DFT results

AgGaTe2 (No. 122), substitutional beryllium impurity at the gallium site (Be_Ga), substitution level 1/8 / r2SCAN / substitution energy: 0.66 eV
O6OsRa2Y (No. 225), substitutional nitrogen impurity at the oxygen site (N_O), substitution level 1/18 / r2SCAN (remark: not the ground state) / substitution energy: 3.80 eV
Hf3S5Se3Ti (No. 8), substitutional antimony impurity at the selenium site (Sb_Se) (next to 2 Hf and 1 Ti), substitution level 1/9 / rVV10 (remark: doubtful: it relaxed to a cell whose proportions differ from the given one's by over 8%) / substitution energy: 2.28 eV
Cu6In6La (No. 12), substitutional nickel impurity at the copper site (Ni_Cu) (site 1 of 2), substitution level 1/12 / PBEsol / substitution energy: -0.16 eV
SnSi9 (Cm), In substituting for Si (site 4 of 5), 1 in 45 / r²SCAN+rVV10 (remark: doubtful) / substitution energy: 0.96 eV
B2FeMo2 (No. 127), substitutional carbon impurity at the boron site (C_B), substitution level 1/12 / MACE-MPA-0 (machine-learned potential) / substitution energy: 1.72 eV
Mo3Se6Te2W (No. 8), substitutional bromine impurity at the selenium site (Br_Se) (site 6 of 6), substitution level 1/12 / LDA (remark: doubtful: it includes the strain energy of another functional's geometry) / substitution energy: 0.84 eV
Fe3Ge (Pm-3m), Ta substituting for Ge, 1 in 8 / r2SCAN / substitution energy: 1.65 eV
zinc-blende BeS (F-43m), Si substituting for Be, 1 in 27 / WC (remark: doubtful: it includes the strain energy of another functional's geometry) / substitution energy: 4.67 eV
LiNbO3-type GeO3Zn (No. 161), substitutional selenium impurity at the germanium site (Se_Ge), substitution level 1/8 / HSE06 (remark: doubtful: it includes the strain energy of another functional's geometry) / substitution energy: 4.87 eV
HfN4Ti2Zr (No. 123), substitutional molybdenum impurity at the titanium site (Mo_Ti), substitution level 1/8 / r2SCAN (remark: doubtful) / substitution energy: 3.08 eV
MnP2Ti6 (No. 157), substitutional vanadium impurity at the titanium site (12-fold site), substitution level 1/18 / HSE06 (remark: doubtful: the cells may differ in a second way, such as a distortion that only some of them made, so their differences needn't come from the stated change) / substitution energy: -0.36 eV